DFT results

According to r2SCAN, AlN2Sc in Pna21, orthorhombic has a cell volume of 194.1 Å³, a number of formula units Z of 4 and a volume per atom of 12.13 Å³. At the r²SCAN+rVV10 level, C8H14B2F8N2 in P21/c shows a unit cell volume of 630.4 Å³, a number of atoms in the cell of 68 and a volume per atom of 9.270 Å³. According to PBEsol+D3, HSb in Aem2, orthorhombic has a unit cell volume (8 atoms) of 151.4 Å³. According to r2SCAN, KNaLiAs in R3m has a unit cell volume (hexagonal axes) of 312.2 Å³, a number of atoms in the cell of 12 and a volume per atom of 26.02 Å³. At the Stillinger-Weber (force field) level, Cd2SeTe in P-4m2 shows a unit cell volume (4 atoms) of 122.9 Å³ and a volume per atom of 30.73 Å³. At the PET-MAD-S 1.6+D3(BJ) (machine-learned potential) level, C2H6N4Se2 in P21/c, monoclinic shows a cell volume (Z = 2) of 307.6 Å³. At the r2SCAN level, BaSrLa4Be2O10 in P21 shows a conventional cell volume of 491.8 Å³ and a number of formula units Z of 2. At the MACE-MPA-0 (machine-learned potential) level, AgCs2I6La in P-3m1, trigonal shows a cell volume of 474.7 Å³ and a number of atoms in the cell of 10. At the r2SCAN level, MnRh2Te2Ti in I-42d, tetragonal shows a conventional cell volume of 466.1 Å³ and a number of formula units Z of 4. At the LDA level, Hf2LuNbO8 in Cmm2, orthorhombic shows a unit cell volume of 293.6 Å³ and a number of atoms in the cell of 24. At the OFR2 level, HfAu2Zn in P4/mmm shows a unit-cell volume of 67.96 Å³ and a number of atoms in the cell of 4. At the PET-MAD-S 1.6+D3(BJ) (machine-learned potential) level, BiSbSeTe2 in Cm shows a cell volume V of 636.9 Å³ and a number of atoms in the cell of 20.